Calculated properties

Within PBE0, a Sc vacancy in cubic Sc2O3 (space group Ia-3, No. 206) is found to have a (-3/0) thermodynamic transition level above the valence band edge of 2.15 eV.
tetragonal Sc5NiRu4 (space group P4/mmm, No. 123) was studied in r2SCAN, where its ħω_p (intraband, unscreened) equals 5.59 eV, its lowest plasmon energy ħω_pl equals 11.46 eV, its solar absorptance at zero transmittance equals 41 %, its daylight transmission at 10 nm thickness equals 36 %, its hyperbolic window width equals 0.00 eV and its average interband ε₂ between 800 and 2500 nm equals 21.